Calculated properties

Formula, Symmetry, System, Theory, Remark, Result, expt.
triclinic Mg2B2O5, -, "Li_Mg center, site 2i at 0.27 0.63 0.9, in the growth that favours it most", r2SCAN with HSE06 band edges, further charges may be stable, formation energy with Fermi level in mid gap -0.21 eV, -
Li2MgTa2Nb2O8, P2/m, "temperature: 300, grain: 20", Boltzmann equation in r2SCAN, -, "mean lattice thermal conductivity at 300 K by the Boltzmann equation in r2SCAN 16.71 W/(m K); lattice thermal conductivity in its worst direction at 300 K by the Boltzmann equation in r2SCAN 5.22 W/(m K); ratio of the best direction's lattice thermal conductivity to the worst's at 300 K by the Boltzmann equation in r2SCAN 5.15; mean width of the phonons, as a share of their frequency, at 300 K by the Boltzmann equation in r2SCAN 1.33 %; share of the lattice thermal conductivity that is tunnelling between modes at 300 K by the Boltzmann equation in r2SCAN 1.66 %; mean lattice thermal conductivity in r2SCAN at 300 K in grains of 20 nm 6.5 W/(m K)", -
InO(101) surface, No. 139, "O-terminated, with In beneath, from the bulk band edges", r2SCAN, -, surface electron affinity 4.16 eV, -
Fm-3m Au(111) on P4/nmm LiOH(001), -, -, r2SCAN+rVV10 with HSE06 band edges, this method failed a lab check: a barrier's change between two metals on one substrate, electron barrier 4.49 eV; hole barrier 1.70 eV, -
WTi2VO8, Cmmm, -, vdW-DF-cx, not the ground state, density of states within about 0.4 eV of the Fermi level 0.478 states/eV per atom; spin polarisation near the Fermi level 46.08 %; largest spin moment on one atom 1.919 μB, -
Mn2ZnAl, P4/mmm, -, r2SCAN, -, largest spin moment within a sphere 3.51 μB; best other order less best altermagnet -111 meV per magnetic atom, -
Mg2YSi2, No. 123, -, PET-OMAD-S (machine-learned potential), -, formation energy -0.43 eV/atom, -
Sc5Ru4Pd, No. 123, -, r2SCAN, -, plasma frequency 5.42 eV; rms Fermi velocity 6.04 ×10⁵ m/s; resistivity times mean free path 11.0 ×10⁻¹⁶ Ω m²; lowest plasma frequency 5.18 eV; highest plasma frequency 5.54 eV; resistivity times mean free path along best axis 10.3 ×10⁻¹⁶ Ω m², -
BaO, P42/mnm, -, HSE06, -, calculated smallest direct gap 3.152 eV, "BaO (NaCl type, Fm-3m): smallest direct gap = 3.98 eV (single crystal, 2 K, direct gap at X point)"
CsInGeCl6, No. 149, -, r2SCAN+rVV10, -, hole mass (in the ab plane) 32 m_e; hole mass (along c) 29 m_e, -
a-W0.25O0.75, -, "Ce_W center, mean over sites", r2SCAN, the same calculation in HSE06 failed its lab check; a learned potential made the glass, transition level above valence band (0/-1) 1.60 eV; transition level above valence band (-1/-2) 0.49 eV; transition level above valence band (-2/-3) 2.48 eV; transition level above valence band (0/-2) 1.04 eV, -
GdRhGa, No. 189, -, PBEsol, -, lattice constant a 7.099 Å; lattice constant c 3.851 Å; density 9.778 g/cm³; mean distance to the nearest neighbour 2.725 Å; shortest distance from Rh to another atom 2.609 Å, -